At the r²SCAN+U+rVV10 level, Cs2CuVCl6 in P-3m1, no. 164 shows a Θ_CW of 20 K.
According to r²SCAN+rVV10, NaLiReBr6 in P-31c, no. 163 has a Θ_CW of -57 K.
At the r²SCAN+U level, CaLaFeCrO6 in Pc, no. 7 shows a Θ_CW of -87 K.
According to r²SCAN, Y2Co2Ga3 in C2/m, no. 12 (remark: The state that began with all its spins parallel has lost its moments, and lies 20 meV per spin above this order in r2SCAN, which is far less than parallel spins do in the model. So its spins don't follow the model, and none of these values can be relied on) has a Θ_CW of -275 K.
At the r²SCAN+U level, Sr2MnNbO6 in C2/m, no. 12 shows a Θ_CW of -52 K.
According to r²SCAN+U, Na2Ni(PO4)F in P21/c, no. 14 has a Θ_CW of 12 K.
According to r²SCAN+U, Rb2Co(H2P2O7)2·2H2O in P-1, no. 2 has a Θ_CW of -0.42 K.
According to r²SCAN+U+rVV10, Na3Tl3VCl8 in R-3m, no. 166 has a Θ_CW of -0.99 K.
At the r²SCAN+U level, Ra2VSi2O8 in P4bm, no. 100 shows a Θ_CW of -0.96 K.
At the r²SCAN+U+rVV10 level, RbCaCoBr5 in C2/c, no. 15 shows a Θ_CW of -2.2 K.
At the r²SCAN+U+rVV10 level, MnGeI4 in C2/m, no. 12 shows a Θ_CW of -3.5 K.
At the r²SCAN level, Co2Sn3 in P63/mmc, no. 194 shows a Θ_CW of 153 K.
At the r²SCAN+U level, Ac2CoSnO6 in C2/m, no. 12 shows a Θ_CW of -46 K.
At the r²SCAN+U level, Cs2CoSiO4 in Cmc21 shows a Θ_CW of -12 K.
According to r²SCAN, GdYAg2O4 in P-3m1, no. 164 has a Θ_CW of -29 K.
According to r²SCAN, Sr2MnTiO5 in Ima2, no. 46 has a Θ_CW of -284 K.